Calculations on rhombohedral K₃SbSe₃ (R3m) with MS2 yield a unit cell volume (hexagonal axes) of 704.8 Å³, a number of formula units Z of 3 and a volume per atom of 33.56 Å³.

Calculations on trigonal ordered Sn₀.₅Ge₀.₅Sb (P3̄m1) with PET-OMAD-S (machine-learned potential) yield a cell volume of 104.2 Å³ and a number of atoms in the cell of 4.

With r²SCAN+rVV10, we obtain for Be3Zn2S5 (R3m) a unit cell volume (hexagonal axes) of 490.0 Å³ and a number of formula units Z of 3.

Calculations on monoclinic AuAg₂SbTe₃ (Cc) with r²SCAN+rVV10 yield a unit cell volume of 782.9 Å³ and a number of atoms in the cell of 28.

With DFT-PBEsol, we obtain for orthorhombic SnHfPb₂O₆ (Amm2) a volume of the conventional unit cell of 277.3 Å³ and a number of formula units Z of 2.

With r²SCAN+rVV10, we obtain for monoclinic Na₂GeO₂(OH)₂·5H₂O (P2₁) a unit cell volume (Z = 2) of 412.8 Å³ and a volume per atom of 8.600 Å³.

With DFT-PBEsol, we obtain for tetragonal Hf₂N₂O (I4/mmm) a unit-cell volume of 172.3 Å³, a number of atoms in the cell of 10 and a volume per atom of 17.23 Å³.

With DFT-HSE06, we obtain for cubic FeMn₃Co₄ (Im3̄m) a cell volume of 209.8 Å³, a number of formula units Z of 2 and a volume per atom of 13.11 Å³.

Calculations on Mo5Se7Te3 (Cm) with PET-OMAD-S+D3(BJ) (machine-learned potential) yield a unit cell volume of 598.7 Å³, a number of atoms in the cell of 30 and a volume per atom of 19.96 Å³.

Calculations on AuCu3-type Pd₃Y with MACE-MPA-0 (a learned potential that was trained on PBE), at its own relaxed structure and not DFT's yield a cell volume of 72.40 Å³ and a number of atoms in the cell of 4.

With DFT-PBEsol, we obtain for cubic Sc₄C₃ (I4̄3d) a volume of the unit cell (Z = 4) of 362.7 Å³.

Calculations on tetragonal GeS₂ (germanium disulfide) (P4₂/nmc) with r²SCAN+D4 yield a cell volume V (Z = 8) of 555.1 Å³.

With DFT-HSE06, we obtain for Rb2MgCl2Br2 (I4/mmm) a conventional cell volume (Z = 2) of 438.1 Å³.

Calculations on tetragonal Ir₂LaGeSi (I4mm) with DFT-PBEsol yield a unit cell volume of 177.5 Å³ and a number of atoms in the cell of 10.

Calculations on chalcopyrite SnBeAs₂ with r²SCAN+rVV10 yield a unit cell volume (16 atoms) of 352.6 Å³.

With PET-OMat-S (machine-learned potential), we obtain for orthorhombic AlGa₂N₂As (Imm2) a conventional cell volume (12 atoms) of 176.5 Å³ and a volume per atom of 14.70 Å³.

With DFT-r2SCAN, we obtain for tetragonal PtCdF₄ (I4/mcm) a volume of the conventional unit cell of 320.2 Å³, a number of atoms in the cell of 24 and a volume per atom of 13.34 Å³.

With AM05, we obtain for rhombohedral CaSrNBr (R3̄m) a volume of the unit cell (hexagonal axes, 24 atoms) of 529.9 Å³.

With r²SCAN+rVV10, we obtain for orthorhombic BiIn₂Ba (Cmcm) a unit-cell volume of 541.6 Å³ and a number of formula units Z of 4.

With DFT-PBEsol, we obtain for monoclinic GaAlLi₂Se₄ (Pc) a unit cell volume of 371.1 Å³, a number of atoms in the cell of 16 and a volume per atom of 23.19 Å³.

With DFT-r2SCAN, we obtain for Ni4Zn3Ge (I4/mmm) a conventional cell volume of 187.4 Å³, a number of atoms in the cell of 16 and a volume per atom of 11.71 Å³.

Calculations on antifluorite potassium telluride with optB88-vdW yield a volume of the conventional unit cell (12 atoms) of 534.8 Å³.

With DFT-r2SCAN, we obtain for tetragonal AlGaPd₂Sr (I4mm) a unit cell volume of 203.1 Å³, a number of atoms in the cell of 10 and a volume per atom of 20.31 Å³.

With DFT-r2SCAN, we obtain for trigonal AlZnNi₂ (P3̄m1) a unit-cell volume (12 atoms) of 139.8 Å³.